At the r²SCAN+rVV10 level, Hg$_{5}$CuCsAs$_{4}$Se$_{12}$ (space group I-4) shows a total magnetic moment per formula unit of 0.00 μB.
According to r²SCAN+U, MnSbO$_{2}$F (space group Cc) has a total magnetic moment per formula unit of 0.00 μB.
According to DFT-r2SCAN, KCu2Sb2 (space group C2/m) has a total magnetic moment per formula unit of 0.00 μB.
At the DFT-r2SCAN level, RuV$_{2}$ (space group I4/mmm) shows a total magnetic moment per formula unit of 0.00 μB.
At the DFT-PBE level, Ni$_{3}$Pt$_{3}$FeMn (space group P4mm) (remark: another spin order may be lower) shows a total magnetic moment per formula unit of 9.52 μB.
At the LAK level, VMoTi$_{2}$N$_{4}$ (space group P3m1) (remark: another spin order may be lower) shows a total magnetic moment per formula unit of 1.8 μB.
According to r²SCAN+rVV10, MgAlON (space group R3m) has a total magnetic moment per formula unit of 0.00 μB.
According to mBEEF, Al$_{2}$Pt$_{2}$Co$_{2}$NbTi (space group C222) (remark: another spin order may be lower) has a total magnetic moment per formula unit of 2.28 μB.